When Al1 N3 Sc2 (No. 139) (uniaxial strain ε = +2.25% along [001]) is calculated with QSGW, the calculated bandgap energy is 1.85 eV.

When Na1 Rb1 Te5 (No. 8) is calculated with HSE06 hybrid DFT, the calculated bandgap energy is 0.47 eV.

When La2 Li1 Np1 S6 (No. 14) is calculated with HSE06 hybrid DFT, the calculated bandgap energy is 1.81 eV.

We ran HSEsol on La2 Mg1 O6 Si1 (No. 148) and found that its calculated bandgap energy is 5.46 eV.

When Fe1 In12 Os3 (No. 38) is calculated with PBEsol+DMFT, the calculated bandgap energy is 0.00 eV.

We ran PBE0-1/3 on Ba2SeH2 (P-3m1) and found that its calculated bandgap energy is 4.13 eV.

When L12 TaRh3 (Pm-3m) is calculated with sX-LDA, the calculated bandgap energy is 0.00 eV.

We ran HSE06 hybrid DFT on Ta(NH3)3F5 (P21/c) and found that its calculated bandgap energy is 6.73 eV.

When TaO2H (R3m) is calculated with DSH, the calculated bandgap energy is 5.40 eV.

When Ba1 Fe1 I4 (No. 98) is calculated with r2SCAN+U+rVV10, the calculated bandgap energy is 2.65 eV.

When Cd1 Cu1 O2 (No. 122) is calculated with HSE06 hybrid DFT, the calculated bandgap energy is 0.00 eV.

When Li4 O4 Ti1 (No. 63) is calculated with HSE06 hybrid DFT, the calculated bandgap energy is 6.46 eV.